{"formula": "Na2LiSnBr6", "sg": "R3, No. 146", "xc": "r2SCAN+rVV10 shifted to the HSE06 gap", "computed energy difference ΔE (absorption onset minus band gap) [eV]": 0.08, "direct-transition absorption onset at α = 10 × 10⁴ cm⁻¹ [eV]": 3.46, "direct-transition absorption coefficient α(589 nm) [per μm]": 0.00, "theoretical maximum power conversion efficiency of a 0.5 μm thick solar cell from direct absorption [%]": 2.8}
{"formula": "Cs2MnVSe4", "sg": "P4222", "case": "(001) surface", "xc": "r2SCAN+rVV10", "surface formation energy [J/m²]": 0.35}